Calculated properties

r2SCAN+U predicts that MnGeO₂ [C2/c] has a magnetic moment per formula unit of 0.00 μB.

r2SCAN+rVV10 predicts that PuCaLiCl₆ [P3̄1c] has a magnetic moment of 5.00 μB per formula unit.

r²SCAN gives Ba₂₄Te₁₅SeO₇₂ [P3m1] a magnetic moment of 0.00 μB/formula unit.

GGA-PBEsol predicts that Pt5CoCu4Bi2 [Cm] (remark: another spin order may be lower) has a net moment per formula unit of 1.94 μB.

r2SCAN+rVV10 predicts that Ga₃CuHf₂ [Cm] has a net moment m per formula unit of 0.00 μB.

r2SCAN+rVV10 predicts that Al₆Ca₄O₁₃ [I4̄3m] has a total magnetic moment per formula unit of 0.00 μB.

r2SCAN+rVV10 predicts that Mg(OH)₂·H₂O [Pc] has a net magnetic moment of 0.00 μB per formula unit.

MS-B86bl gives Ni₃Rh [Pm3̄m] a net moment m per formula unit of 3.17 μB.

r²SCAN predicts that NaCrH4 [Cm] has a total spin moment of 0.00 μB/formula unit.

r²SCAN predicts that SnZn₂Zr [P4/mmm] has a magnetic moment of 0.00 μB/formula unit.

r²SCAN predicts that NbRuO₄ [Pc] has a total spin moment per formula unit of 0.00 μB.

AM05 gives FeMoCr₂ [R3̄m] a net moment per formula unit of 0.00 μB.

r²SCAN predicts that BeBa₄Li₄B₂₉ [P4mm] (remark: the magnetic order is undecided) has a magnetic moment per formula unit of 0.82 μB.

r2SCAN+U predicts that TiMg₃₀CaO₃₂ [P4/mmm] has a net magnetic moment of 2.00 μB/formula unit.

r²SCAN gives Ni2BeSi [P63/mmc] a total spin moment of 0.00 μB per formula unit.

r²SCAN predicts that NiCrAs₂ [Pnnm] has a total spin moment of 0.00 μB per formula unit.

r²SCAN gives WTa₇Si₁₆ [F222] a magnetic moment of 0.00 μB per formula unit.

r2SCAN+rVV10 gives In₂GeSe₅ [R3̄m] a magnetic moment of 0.00 μB/formula unit.

r²SCAN predicts that CaCrP [Pnma] has a magnetic moment of 0.00 μB/formula unit.

r²SCAN predicts that VSc₂ON₂ [P3̄m1] (remark: the magnetic order is undecided) has a net moment of 0.00 μB/formula unit.

r²SCAN predicts that Au₂Mo₄Ca [Cmmm] has a net moment m per formula unit of 0.00 μB.

rev-vdW-DF2 predicts that MnMg₆LiO₈ [P4/mmm] has a net moment m per formula unit of 3.99 μB.

r²SCAN gives Ga₂FeSe₄ [P4̄2m] (remark: not the ground state) a net magnetisation of 4.00 μB per formula unit.

r2SCAN+rVV10 predicts that Al₂InAgAs₂S₂ [P4̄m2] has a total spin moment of 0.00 μB/formula unit.